{"formula": "Cs3Fe2Cl9 (cesium iron chloride)", "sg": "No. 164", "xc": "r²SCAN+U+rVV10", "total magnetic moment [μB per formula unit]": 0.00}
{"formula": "Cu3P2O8", "sg": "P-1", "xc": "HSE06 hybrid DFT", "remark": "not the ground state", "magnetic moment per formula unit [μB]": 3.00}